When Al2Au2Sn (P3m1) (on the lattice of Ga2Au2Sn) is calculated with DFT (r2SCAN), the mean distance to the nearest neighbour is 2.645 Å and the mean distance from the Al site to its first shell of neighbours is 2.747 Å.

We ran DFT (r2SCAN) on the (100) facet of TiNb2Mo3 (Cmm2) (9.5 Å film) and found that its mean distance to the nearest neighbour is 2.623 Å, its distance between the film's outermost nuclei is 7.911 Å and its shortest distance between two atoms is 2.436 Å.

We ran HSE06+D3 on C18H14O2Se2 (P-1) (on the lattice of C18H14O2S2) and found that its mean distance to the nearest neighbour is 1.171 Å and its mean distance from the Se site to its 2 nearest neighbours is 1.860 Å.

We ran hybrid DFT (HSE06) on the (001) facet of CdHfF6 (Fm-3m) (8.4 Å film) and found that its mean distance to the nearest neighbour is 2.020 Å, its distance between the film's outermost nuclei is 8.458 Å and its shortest distance between two atoms is 1.901 Å.

When Cs3AuO (Pm-3m) is calculated with DFT (r2SCAN), the mean distance to the nearest neighbour is 3.148 Å, the lattice constant a is 5.814 Å and the mean distance from the Cs site to its 2 nearest neighbours is 2.907 Å.

We ran DFT-PBEsol on WRu5 (P-62m) (on the lattice of WAu5) and found that its mean distance to the nearest neighbour is 2.827 Å and its mean distance from the Ru site to its 12 nearest neighbours is 2.864 Å.

When 3R-copper indium oxide (+2.4% shear strain between [11-20] and [1-100]) is calculated with hybrid DFT (HSE06), the mean distance to the nearest neighbour is 1.921 Å, the shortest distance from O to its first shell of neighbours is 1.838 Å and the longest distance from O to its first shell of neighbours is 1.838 Å.

When the (100) facet of MgCo4Ge6 (I-42m) (9.1 Å film) is calculated with DFT (r2SCAN), the mean distance to the nearest neighbour is 2.353 Å, the distance between the film's outermost nuclei is 8.156 Å and the shortest distance between two atoms is 2.268 Å.

We ran hybrid DFT (HSE06) on the (11-20) facet of BeCd3S2Te2 (R3m) (6.3 Å film) and found that its mean distance to the nearest neighbour is 2.404 Å, its distance between the film's outermost nuclei is 5.148 Å and its shortest distance between two atoms is 1.982 Å.

We ran DFT (r2SCAN) on the (001) facet of Hf2Sn (I4/mmm) (14.4 Å film) and found that its mean distance to the nearest neighbour is 3.012 Å, its distance between the film's outermost nuclei is 12.61 Å and its shortest distance between two atoms is 2.998 Å.

We ran DFT (r2SCAN) on tungsten monoboride (WB) (I4_1/amd) (on the lattice of MnB) and found that its mean distance to the nearest neighbour is 1.972 Å and its mean distance from the W site to its 7 nearest neighbours is 2.190 Å.

When LiBeP (P4/nmm) (+1.5% uniaxial strain along [001], other dimensions held) is calculated with DFT-PBEsol, the mean distance to the nearest neighbour is 2.347 Å, the shortest distance from P to its first shell of neighbours is 2.221 Å and the longest distance from P to its first shell of neighbours is 2.221 Å.

When LiTaN2 (I-42d) (on the lattice of LiVN2) is calculated with DFT (r2SCAN), the mean distance to the nearest neighbour is 1.927 Å and the mean distance from the Ta site to its 4 nearest neighbours is 1.908 Å.

When Al2SnSe (I-42d) (on the lattice of Al2SnTe) is calculated with DFT (r2SCAN), the mean distance to the nearest neighbour is 2.694 Å and the mean distance from the Se site to its 4 nearest neighbours is 2.686 Å.

We ran DFT-PBEsol on a thin film exposing the (100) face of IrPTe (about 10 Å thick (on the ordered crystal's own axes), with S for the outermost Te) and found that its mean distance to the nearest neighbour is 2.302 Å, its height between the outermost atoms is 7.494 Å and its distance from a replaced site to the nearest atom of the rest of the film is 2.200 Å.